Calculated properties

Sn4Ir4Ca3 (I-43m) by DFT-r2SCAN -> total magnetic moment 0.00 μB/formula unit
Fe4SrBaO8 (P-31m) by r2SCAN+U -> total magnetic moment 0.00 μB/formula unit
Co6Ti4ScLu (I4/mmm) by vdW-DF (remark: another spin order may be lower) -> total magnetic moment 3.11 μB/formula unit
NaAuS2O8 (P21/c) by DFT-r2SCAN -> total magnetic moment 0.00 μB/formula unit
Zn7Hg5S12 (I-4) by r2SCANh -> total magnetic moment 0.00 μB/formula unit
ZnBa2P2 (Ibam) by DFT-r2SCAN -> total magnetic moment 0.00 μB/formula unit
CrFe2O4 (Imma) by DFT-PBEsol -> total magnetic moment 2.27 μB/formula unit
Zn11LuLa11GeSi12 (P-6m2) by DFT-r2SCAN -> total magnetic moment 0.00 μB/formula unit
AgCuTe4O10 (P-1) by rVV10 -> total magnetic moment 0.00 μB/formula unit
CdHf4C3 (P63/mmc) by DFT-r2SCAN -> total magnetic moment 0.00 μB/formula unit
SnNiRhCeSb (P4/nmm) by rMS-RPBEl (remark: another spin order may be lower) -> total magnetic moment 0.64 μB/formula unit
GaCo2La2Si (P4mm) by DFT-r2SCAN -> total magnetic moment 0.00 μB/formula unit
PbFe2F6 (P-31m) by r2SCAN+rVV10 (remark: another spin order may be lower) -> total magnetic moment 8.00 μB/formula unit
Cu3BS3 (Cmc21) by DFT-PBE -> total magnetic moment 0.00 μB/formula unit
BiTe2 (C2/m) by r2SCAN+D4 -> total magnetic moment 0.00 μB/formula unit
Ga2PdLi (Fm-3m) by DFT-r2SCAN -> total magnetic moment 0.00 μB/formula unit